First-principles data

Q: What does DFT (PBE) give for Cu₆CTe [P6̄m2, no. 187]?
A: The unit-cell volume is 116.7 Å³ and the number of atoms in the cell is 8.

Q: What does MACE-MPA-0 (a learned potential that was trained on PBE), at its own relaxed structure and not DFT's give for Os₂Si₃ [Pbcn, no. 60]?
A: The cell volume is 562.4 Å³, the number of atoms in the cell is 40 and the volume per atom is 14.06 Å³.

Task: estimate the r²SCANh result for Bi₁₅O₂₁(BO₃) [P1, no. 1].
Answer: conventional cell volume 726.4 Å³ and number of formula units Z 1

Q: What does revTPSS give for BaFeZnAs2 [P4/nmm]?
A: The cell volume (10 atoms) is 211.9 Å³.

Task: estimate the PET-OMat-S (machine-learned potential) result for Mg₂Gd₃Cd [Cmmm, no. 65].
Answer: unit cell volume 333.1 Å³ and number of formula units Z 2

Q: What does r2SCAN meta-GGA give for Hf2CN [R-3m]?
A: The unit cell volume (hexagonal axes, 12 atoms) is 143.7 Å³.

Task: estimate the DFT (PBEsol) result for K2Ag2SeTe [P4mm].
Answer: conventional cell volume 163.4 Å³ and number of atoms in the cell 6

Q: What does r²SCAN+rVV10 give for antiperovskite La3AlN [Pm-3m]?
A: The volume of the unit cell is 131.3 Å³ and the number of formula units Z is 1.